Simulation summary

compound, symmetry, case, theory, net magnetization [μ_B/atom]
MnGa2Al2, Pn-3m, -, r2SCAN meta-GGA, 0.00
monoclinic Fe1 Mn3 Nb2, "C2, no. 5", -, r2SCAN meta-GGA, 0.00
monoclinic Mn1 O8 Ta1 Zr2, "C2/m, no. 12", -, r²SCAN+U, 0.33
tetragonal Bi1 Cu2 Y5, "I4/mcm, no. 140", -, r2SCAN meta-GGA, 0.00
orthorhombic iron monoaluminide (FeAl), "Imma, no. 74", at a pressure of 4 GPa, GGA-PBEsol, 0.00
tetragonal Co1 Ru3 Ti3 W1, "P4mm, no. 99", -, r2SCAN meta-GGA, 0.26
YbIrF7, P21, -, r2SCAN meta-GGA, 0.22
tetragonal C4 Ga1 Sc8, "I4/m, no. 87", -, r2SCAN meta-GGA, 0.14